Computed values

| Compound | Space group | System | Method | Remark | Result | observed |
|---|---|---|---|---|---|---|
| CaHfS3 | Pnma | at 300 K | r2SCAN | - | a-axis lattice thermal conductivity 2.5 W m-1 K-1; lattice thermal conductivity along [010] 2.5 W m-1 K-1; phonon thermal conductivity parallel to c 2.3 W m-1 K-1 | - |
| Au1 N2 Zr4 | Cmcm | - | r2SCAN | - | C11 314 GPa; C12 138 GPa; C13 116 GPa; C22 290 GPa; C23 132 GPa; C33 302 GPa | - |
| amorphous zirconium tantalum oxide (Zr₀.₆₇Ta₀.₃₃O₂.₁₆₅) | - | - | r2SCAN+rVV10 | a learned potential made the glass | Cahill-Pohl minimum thermal conductivity at room temperature 0.97 W m-1 K-1; Cahill-Pohl minimum thermal conductivity at high temperature 1.1 W m-1 K-1; vL 5.25 km/s; shear-wave velocity VS 2.73 km/s | - |
| NbSe | P63/mmc | on the lattice of NbS | PET-OMAD-S (machine-learned potential) | - | incompressibility 276 GPa | - |
| MgCdSnF6 | P312 | - | r2SCAN | - | energy above hull (E_hull) 91 meV atom⁻¹; E_coh 4.08 eV atom⁻¹; crystallographic density Dx 4.60 g/cc; formation energy per atom including spin-orbit coupling -2.816 eV atom⁻¹ | - |
| In2 S1 Y2 | R-3m | - | PBEsol | - | min. optical phonon freq. at Γ (imag. as negative) 45.55 cm^-1 | - |
| Al2 In1 P3 | P3m1 | under 3 GPa pressure | r2SCAN | without LO-TO splitting | ω_max(Γ) 463 cm^-1 | - |
| L21 Co₂CrSi | - | double counting: fixed, bands: pbesol, kelvin: 600 | PBEsol+DMFT at 600 K with a fixed double counting | - | magnetic-ion contribution to the states at the poorer edge of the DMFT gap (0 if there is no gap or a wide band sets it) 0.00 % | - |
| Ba4 O12 Ru2 Ta1 Zr1 | R-3m | - | HSE06 | - | maximum spin magnetic moment on a single atom 1.164 Bohr magnetons | - |
| Na1 O2 Ru1 | C2/m | - | r2SCAN | - | wavelength of the dip in R(λ) 600 nm; R at the reflectance dip 11 % | - |
| NbMo2 | Cmcm | - | PBEsol | - | Debye temperature from elastic wave velocities 430.5 K | - |
| BiTaSe4 | C2/m | - | LDA | - | computed Eg 0.00 eV | - |
| Cr3 Mo2 O12 | Cm | start: r²SCAN+U | G0W0@r2SCAN+U with spin-orbit coupling | - | exchange splitting of the conduction band minimum from G0W0 on top of r2SCAN+U including spin-orbit coupling 0.23 eV | - |
| Ga4As3P | P-43m | O on P's site | DD-RSH-CAM | - | E(+1/-1) - E_VBM 1.16 eV; E_CBM - E(+1/-1) 0.65 eV | - |
| Mn1 Nb3 O6 | C2/m | - | r2SCAN+U | - | net magnetic moment μ 0.00 μ_B/atom | - |
| Ag2 La1 Mg1 | R-3m | - | r2SCAN | - | plasma frequency ωp 4.96 eV; rms band velocity at the Fermi level 5.33 ×10⁵ m/s; resistivity–mean free path product (ρλ) 11.7 ×10⁻¹⁶ Ω m²; minimum plasma energy ħω_p 3.51 eV; plasma frequency along the direction where it is highest 5.54 eV; product of bulk resistivity and mean free path (ρ0λ) along the optimal axis 9.78 ×10⁻¹⁶ Ω m² | - |
| MgHg2Cd2Te5 | I-4m2 | electrons | r2SCAN with spin–orbit coupling | The undoped crystal's own electrons and holes change the coefficient by 10 μV/K or more up to 10¹⁸ per cm³ at 900 K, and the second set's often at heavier doping and lower temperature too. Those values hang on the gap, and on giving electrons and holes the same relaxation time. r2SCAN usually makes a gap too narrow. HSE06 gives these bands a gap of 0.77 eV | (PF/τ)_max (300 K) 0.95 ×10¹⁰ W/(m K² s); (PF/τ)_max (600 K) 2.6 ×10¹⁰ W/(m K² s); (PF/τ)_max (900 K) 4.6 ×10¹⁰ W/(m K² s) | - |
| Br3 Ge2 I1 | C2/m | - | r2SCAN+rVV10 | - | electron effective mass along the b axis 0.29 mₑ; electron effective mass along the c axis 0.34 mₑ; electron effective mass m* parallel to the reciprocal axis a* 2.4 mₑ | - |
| amorphous InGaZnO₄ | - | germanium replacing gallium (Ge_Ga), mean across sites | HSE06 | this method missed its lab check; a learned potential made the glass; only 2 of 6 sites gave a value | unrelaxed charge transition level from E_VBM, -1 → 0 in the -1 geometry 0.86 eV; energy separation from the vertical -1 → 0 level up to the conduction band edge 1.92 eV | - |
| Hf5 Si3 | P6₃/mcm | - | r2SCAN | - | relative volume increase due to zero-point motion 0.32 % of volume; equilibrium volume at room temperature 18.48 Å3/atom; crystal density (300 K) 10.97 g/cc; bulk modulus K0 in the static approximation 146 GPa; K(T = 0 K) 145 GPa; K(T = 300 K) 143 GPa | density = 10.8 g/cm³ (D8_8, possibly stabilised by C, N, O or B impurities, X-ray density) |
| B2 Mo1 Pd1 | Pnma | - | r2SCAN | - | cell volume per atom 10.7 Å3/atom | - |
| Ag2 Ca1 In1 | Fm-3m | - | r2SCAN | - | Im ε_inter at ħω = 3 eV 3.8; Im ε_inter at ħω = 5 eV 6.2 | - |
| Ag4TeF10 | I4/m | - | r2SCAN | - | ρλ product along the least favorable axis 427 ×10⁻¹⁶ Ω m²; transport spin polarization Pt -100 % | - |
| AlGeO3 | P-31m | C on O's site | r2SCAN with HSE06 band edges | - | E(0/-1) - E_VBM 3.15 eV; E_CBM - E(0/-1) 1.89 eV; E(-1/-2) - E_VBM 4.08 eV; E_CBM - E(-1/-2) 0.95 eV | - |
| Ga3 In1 Nb12 | Pmmm | - | r2SCAN | - | electric field gradient Vzz at In -1.70 ×10²¹ V/m²; ηQ(In) 0.77; In NQCC (absolute value) 31.7 MHz; frequency of the uppermost In NQR line 5.02 MHz | - |
| Sc5Ru4Al | P4/mmm | - | r2SCAN | - | avg. Bader vol. (Sc) 10.4 Å3; avg. Bader vol. (Ru) 23.4 Å3; avg. Bader vol. (Al) 23.9 Å3 | - |
| Am2 Cu1 K1 S4 | Cmcm | - | r2SCAN | - | normalized first moment of the occupied Am 5f projected density of states about EF -0.67 eV; 3p orbital population per S atom (occupied states) 4.6; normalized first moment of the occupied S 3p projected density of states about EF -3.01 eV | - |
| LaY4As5 | C2/m | - | r2SCAN+rVV10 | - | 400–700 nm absorption cross section per volume of a sphere in water in the small-particle limit 11 μm²/μm³; 700–1350 nm absorption cross section per volume of a sphere in water in the small-particle limit 4.2 μm²/μm³ | - |
| Ba1 Rh1 Zn4 | Pmma | - | r2SCAN | - | electronic DOS at the Fermi energy 0.50 per eV per atom | - |
| Cl1 N3 Sr1 | P2₁/m | - | HSE06+BSE | - | binding energy of the lowest Q = 0 exciton 2.749 eV; real part of the complex refractive index at 589 nm with excitonic effects 1.933 | - |
| interface of In₀.₅Ga₀.₅As₀.₈₁₂₅P₀.₁₈₇₅ with In₀.₉₃₇₅Al₀.₀₆₂₅As₀.₄₃₇₅P₀.₅₆₂₅ (substrate: InP(001)) | - | - | HSE06 with spin–orbit coupling | - | conduction band offset Ec(In₀.₉₃₇₅Al₀.₀₆₂₅As₀.₄₃₇₅P₀.₅₆₂₅) − Ec(In₀.₅Ga₀.₅As₀.₈₁₂₅P₀.₁₈₇₅) 0.080 eV; valence band offset Ev(In₀.₅Ga₀.₅As₀.₈₁₂₅P₀.₁₈₇₅) − Ev(In₀.₉₃₇₅Al₀.₀₆₂₅As₀.₄₃₇₅P₀.₅₆₂₅) 0.165 eV; computed energy gap of In₀.₅Ga₀.₅As₀.₈₁₂₅P₀.₁₈₇₅ 0.789 eV; computed energy gap of In₀.₉₃₇₅Al₀.₀₆₂₅As₀.₄₃₇₅P₀.₅₆₂₅ 1.034 eV | - |
| La1 Ni1 Sb1 | P6₃/mmc | - | r2SCAN | - | average vacancy-set energy 1.85 eV | - |